| crystal | space group | functional | result |
|---|---|---|---|
| Cs2GeF6 | Fm-3m | r²SCAN+rVV10 | volume of the unit cell 694.8 Å³; number of atoms in the cell 36 |
| NaHS (sodium bisulfide) | Cmcm | r2SCAN | volume of the unit cell (12 atoms) 200.3 Å³ |
| Hf2Te2H3F | Fmmm | PBE | volume of the unit cell (32 atoms) 705.0 Å³ |
| α-quartz germanium oxide | P3₁21 | PBE0 | volume of the unit cell (9 atoms) 126.5 Å³ |
| Ni₂Co₂Fe₃Mn | Fmmm | PET-OMat-S (machine-learned potential) | volume of the unit cell 372.2 Å³; number of formula units Z 4 |
| tetragonal scheelite BiVO4 | I41/a | r2SCAN | volume of the unit cell (24 atoms) 304.8 Å³ |
| TaNbP2 | P3m1 | r2SCAN | volume of the unit cell 78.95 Å³; number of formula units Z 1 |
| rocksalt strontia | - | PBE | volume of the unit cell (Z = 4) 141.3 Å³; volume per atom 17.67 Å³ |
| Sr2ZrTiO6 | I4/m | PBE | volume of the unit cell 264.3 Å³; number of formula units Z 2 |
| Ti₂Cs₄S₅ | Cm | PBEsol | volume of the unit cell (Z = 2) 866.7 Å³ |
| BaNiSe3 | P63/mmc | PET-OMAD-S (machine-learned potential) | volume of the unit cell (10 atoms) 228.2 Å³ |
| GaCuRhMg | Pmmm | r²SCAN+SOC | volume of the unit cell (Z = 1) 55.60 Å³ |
| SnSr₂P₂ | Immm | r2SCAN | volume of the unit cell 257.6 Å³; number of formula units Z 2 |
| InNHF | P2₁ | HSE06+D3 | volume of the unit cell (Z = 8) 350.4 Å³; volume per atom 10.95 Å³ |
| cubic aluminium antimonide | - | r2SCAN | volume of the unit cell 236.4 Å³; number of formula units Z 4 |
| InB₄Sb₅ | Imm2 | PET-OMat-S (machine-learned potential) | volume of the unit cell (Z = 2) 421.4 Å³ |